DFT results

r2SCAN gives YCo<sub>3</sub>Ga<sub>2</sub> [#191] a cell volume V (18 atoms) of 266.6 Å³ and a volume per atom of 14.81 Å³. LDA predicts that V<sub>3</sub>Sb<sub>7</sub> [#229] has a cell volume V of 831.6 Å³ and a number of atoms in the cell of 40. SOGGA gives Cu<sub>3</sub>AgAl<sub>3</sub> [#1] a cell volume V of 94.58 Å³, a number of atoms in the cell of 7 and a volume per atom of 13.51 Å³. r2SCAN+rVV10 predicts that KCrO<sub>2</sub> [#63] has a cell volume V (16 atoms) of 257.8 Å³ and a volume per atom of 16.11 Å³. r2SCAN+rVV10 predicts that Cd<sub>2</sub>Sn<sub>2</sub>As<sub>3</sub>N [#5] has a cell volume V (Z = 2) of 386.2 Å³ and a volume per atom of 24.14 Å³. MACE-MPA-0 (machine-learned potential) gives rhombohedral Al4C3 [R-3m] a cell volume V (hexagonal axes, Z = 3) of 244.5 Å³. WC predicts that NbAuAl [#187] has a cell volume V (Z = 1) of 49.90 Å³. r2SCAN predicts that LaFeGe [#109] (remark: not the ground state) has a cell volume V of 273.2 Å³, a number of formula units Z of 4 and a volume per atom of 22.77 Å³. r2SCAN predicts that In4SnS3 [I4/mmm] has a cell volume V (Z = 2) of 376.9 Å³. MACE-MPA-0 (machine-learned potential) predicts that IrRh2Sn [I4/mmm] has a cell volume V (8 atoms) of 122.9 Å³. r2SCAN predicts that Ga<sub>4</sub>AsSb<sub>3</sub> [#38] has a cell volume V of 436.9 Å³ and a number of formula units Z of 2. SevenNet-l3i5 (machine-learned potential) predicts that Sb<sub>2</sub>Te<sub>3</sub> [#71] has a cell volume V (Z = 4) of 649.4 Å³.